Simulation summary

compound  symmetry  functional  states at the Fermi level [per eV per atom]
Ba20Ga5Rh7O44  No. 6  r²SCAN  0.16
ZrPt9In2  No. 123  r²SCAN  0.57
Hf4CuIn  No. 123  r²SCAN  0.63
Ti8FeSi2  No. 71  r²SCAN  0.80
EuRh(PO4)2  C2/m  r²SCAN  0.55
Zr6CO  P-31c  r²SCAN  0.51
HfTi3Nb2  No. 12  r²SCAN  1.28
MgCu4Ga  No. 216  r²SCAN  0.44
CuMnTeS  No. 160  r²SCAN  0.49
CaAu2Ge2  No. 139  r²SCAN  0.28
HfNbFeSi2  C2/m  r²SCAN  0.59
HfIrPdIn  No. 216  r²SCAN  0.56
Y2SnAs  Cmcm  r2SCAN+rVV10  0.35
PtAgSb  No. 216  r²SCAN  0.46
CrNi5As  No. 123  r²SCAN  0.97
Mn2NiSi  No. 216  r²SCAN  0.61
PuGa2  No. 191  r²SCAN  0.75
Ag4Au7Ga  No. 2  r²SCAN  0.24
K2PuSnTe4  P2/m  r2SCAN+rVV10  0.60
MnAg3Zn12  P4/mmm  r²SCAN  0.27
Sc6SiTe3Se2  No. 12  r²SCAN  0.52
YCuAu4Zn2  No. 166  r²SCAN  0.37
rock-salt plutonium bismuthide  -  r2SCAN+rVV10  0.50
GdNiSi2  No. 63  r²SCAN  0.35
Y6Mg2C  No. 12  r²SCAN  0.43
BiAs (bismuth arsenide)  No. 160  r2SCAN+rVV10  0.022
Ir4Ga8B  No. 142  r²SCAN  0.29
SrCaCu10  No. 47  r²SCAN  0.39
Fe2MnAl  No. 99  r²SCAN  0.67
MgCu2Zn3  No. 194  r²SCAN  0.22
Nd10Au3As8O10  No. 87  r²SCAN  0.053
PuAsOSe2  No. 49  r²SCAN  0.50